First-principles data

* P4/nmm BaHI(001) on P42/mnm TiO2(100): r2SCAN+rVV10 interface separation energy 0.42 J m⁻², shortest distance across the interface 3.03 Å, interface dipole barrier -0.13 eV
* Ni(111) in contact with Ta₂C(011̄1): r2SCAN+rVV10 (remark: this method failed its lab check) work of interfacial separation per unit area 4.29 J m⁻², work of adhesion (limited to the metal's work of cohesion) 4.29 J m⁻², wetting angle θ 43 °
* Ca(111) in contact with VB(101): r2SCAN+rVV10 work of interfacial separation per unit area 2.27 J m⁻², work of adhesion (limited to the metal's work of cohesion) 1.12 J m⁻², wetting angle θ 0 °, interlayer distance at the interface 2.13 Å
* fcc Al(111)/1T-PdTe₂(0001) stack: r2SCAN+rVV10 interface separation energy 1.06 J m⁻², shortest distance across the interface 2.72 Å, Φ(film) − Φ(substrate) -0.80 eV
* orthorhombic Sr₂Si(100)/4H SiC(101̄0) stack: r2SCAN+rVV10 interface separation energy 1.74 J m⁻², shortest distance across the interface 2.52 Å, interface dipole barrier -2.97 eV
* Fe(110) in contact with Mo₂B(101): r2SCAN+rVV10 work of interfacial separation per unit area 4.86 J m⁻², work of adhesion (limited to the metal's work of cohesion) 4.86 J m⁻², wetting angle θ 45 °, interlayer distance at the interface 1.71 Å
* Pm-3m PbTiO3(110) on P-3m1 BaMg2P2(0001): r2SCAN+rVV10 interface separation energy 1.19 J m⁻², shortest distance across the interface 1.94 Å, interface dipole barrier -0.0954 eV
* hexagonal Ho(0001)/trigonal ZrSe₂(0001) stack: r2SCAN+rVV10 (remark: this method failed a lab check: work of separation) interface separation energy 2.12 J m⁻²
* Pmn21 WTe2(001) on Pnma Sn2S3(001): r2SCAN+rVV10 (remark: this method failed a lab check: work of separation) interface separation energy 0.23 J m⁻²
* Cc Cu2SiSe3(010) on Pbca ZnAs(010): r2SCAN+rVV10 interface separation energy 0.790 J m⁻², shortest distance across the interface 2.31 Å, interface dipole barrier 0.294 eV
* cubic VH₂(111)/rhombohedral InSe(0001) stack: r2SCAN+rVV10 (remark: this method failed a lab check: work of separation) interface separation energy 0.33 J m⁻²
* monoclinic Cu₂SiSe₃(010)/orthorhombic Ba₂ZnAs₂(010) stack: r2SCAN+rVV10 interface separation energy 0.687 J m⁻², shortest distance across the interface 2.41 Å, interface dipole barrier 2.20 eV